DFT results

| Crystal | Symmetry | Case | Method | Remark | Result | experimental value |
|---|---|---|---|---|---|---|
| LiTiO2 | Imma | - | r2SCAN meta-GGA | - | calculated density 4.14 g/cm³; energy relative to competing phases 11 meV per atom; cohesive energy 5.85 eV per atom; total DOS at the Fermi energy 0.23 per eV per atom | LiTiO2 (Fm-3m): density 3.8 g/cm³ (powder, cubic, disordered Li and Ti) |
| Rb3(SH)S | P21/c | - | r2SCAN+rVV10 | - | self-trapped hole level depth 0.86 eV; self-trapping energy of the hole polaron 0.37 eV | - |
| AsOF3 | P1 | n-type carriers | r2SCAN with spin–orbit coupling | - | Seebeck coefficient at 600 K and a carrier concentration of 1e+18 cm⁻³ -551 uV/K; Seebeck coefficient at 600 K and a carrier concentration of 1e+19 cm⁻³ -354 uV/K; Seebeck coefficient at 600 K and a carrier concentration of 1e+20 cm⁻³ -170 uV/K; Seebeck coefficient at 600 K and a carrier concentration of 1e+21 cm⁻³ -53 uV/K | - |
| La2BiSbTe2 | P-4m2 | - | HSE06 hybrid DFT | - | computed energy gap 0.0 eV | - |
| ZnCd3SeTe3 | R3m | - | r2SCAN meta-GGA | without LO-TO splitting | highest phonon wavenumber at q = 0 (without LO–TO splitting) 188 cm⁻¹ | - |
| pyrite-type MgO2 | - | arsenic atom occupying an oxygen lattice site (AsO) | the study of a defect (r2SCAN, along one configuration coordinate) | - | FWHM of the defect emission band at room temperature 1.04 eV; Huang-Rhys factor of the defect 102.4 | - |
| Na3VSi4O11·H2O | P-1 | - | r2SCAN+U shifted to the HSE06 gap | - | n(0) 1.56; ε∞ 2.44; refractive index at a wavelength of 589 nm 1.58; birefringence in the long-wavelength limit 0.028; birefringence at 589 nm 0.030; Abbe number 58 | - |
| Nb2V4W5 | P-1 | - | r2SCAN meta-GGA | - | reflectivity at 450 nm 55 %; reflectivity at 550 nm 57 %; reflectivity at 633 nm 59 %; reflectivity at 650 nm 59 % | - |
| MnNb2Te4 | C2/m | - | r2SCAN meta-GGA | - | cell volume per atom 25 Å3/atom | - |
| Ga2AlB2N5 | R3m | - | PET-MAD-S 1.6 (machine-learned potential) | - | Voigt–Reuss–Hill shear modulus 114.6 GPa; Hill-averaged Young's modulus 296.4 GPa; C11 358.9 GPa; C12 203.7 GPa; C13 103.9 GPa; C33 632.8 GPa | - |
| CeCd3P3 | P63/mmc | - | r2SCAN meta-GGA | - | computed min. direct gap 0.83 eV | - |
| Rb3AuGe4 | Pmmn | - | r2SCAN meta-GGA | - | calculated density 4.64 g/cm³; energy relative to competing phases -46 meV per atom; cohesive energy 2.96 eV per atom | - |
| EuCuO2(10-11) surface | R-3m | half a plane of Eu termination above O | r2SCAN meta-GGA | - | mean tensile surface stress (τ11 + τ22)/2 -0.4 N/m | - |
| CuGa2AsSe2 | I-4m2 | gallium vacancy defect (VGa), under the most favorable growth conditions for the defect | r2SCAN with HSE06 band edges | further charges may be stable | formation energy (EF = Eg/2) 2.25 eV | - |
| Al5P3Sb2 | R3m | - | DFT (PBEsol) | - | K0 70 GPa | - |
| AlAm2TaO6 | I4/m | - | r2SCAN meta-GGA | has imaginary modes | phonon ω_min (imaginary modes negative) -58 cm⁻¹; largest phonon frequency in the Brillouin zone 797 cm⁻¹ | - |
| In2GaAlSb3As | P1 | biaxial ε∥ = +1%, (001) plane | r2SCAN meta-GGA | - | lowest optical phonon frequency at Γ (imaginary shown as negative) 52.88 cm⁻¹ | - |
| Mg2CdSeS2 | Cmc21 | - | r2SCAN meta-GGA | - | dE_g/dT due to thermal expansion at room temperature -0.05 meV/K; band gap shift due to zero-point lattice expansion -20 meV; thermal expansion contribution to the band gap renormalization at room temperature (including zero-point expansion) -24 meV | - |
| stannite Ag2CdGeSe4(001) surface | I-42m | - | r2SCAN+rVV10 | may be polar | specific surface energy 1.0 J/m^2 | - |
| SrNiHfS3 | P21/m | - | r2SCAN meta-GGA | - | density of states at the Fermi level with spin-orbit coupling 0.14 per eV per atom | - |
| ZnBeSe2 | P-4m2 | - | r2SCAN meta-GGA | - | VB1–VB2 splitting 0.00 eV | - |
| Au4In3SnSb4 | Cm | germanium atom occupying an indium lattice site (GeIn) (next to 4 Au, 3 Sb and 3 Sn), 1-in-9 replacement | r2SCAN meta-GGA | - | unit-cell parameter a 8.071 Å; b 4.653 Å; unit-cell parameter c 16.32 Å; mean dopant–neighbour distance over the 10 closest atoms 3.108 Å; change in average atomic volume -0.501 % | - |
| C13H8BrNOS | P21 | - | r2SCAN+rVV10 | - | me* at 3° from the (100) plane normal 20 m₀; electron effective mass along the b axis 34 m₀ | - |
| Ag2MnSnS4 | Pmn21 | 119Sn Mössbauer spectrum | r2SCAN meta-GGA | - | Sn Mössbauer isomer shift with respect to CaSnO3 or SnO2 1.43 mm/s; quadrupole splitting (QS) at the Sn site -0.14 mm/s; Vzz at the Sn nucleus 1.70 ×10²¹ V/m²; electric field gradient asymmetry η at the tin nucleus 0.38 | - |